- ZnBeTe2 [P-4m2, no. 115], Mo_Zn: the study of a defect in HSE06 (with r²SCAN+rVV10's lattice and size correction) donor level below the CBM (HSE06) 1.24 eV, defect acceptor ionization energy E_A − E_V calculated with HSE06 1.93 eV, HSE06 ionization energy of the deepest defect level, measured from the nearer band edge 1.24 eV
- Cu2Al2TeS3 [C2, no. 5], Br_i: the study of a defect in HSE06 (with r²SCAN's lattice and size correction) donor level below the CBM (HSE06) 1.86 eV, defect acceptor ionization energy E_A − E_V calculated with HSE06 0.58 eV, HSE06 ionization energy of the deepest defect level, measured from the nearer band edge 0.58 eV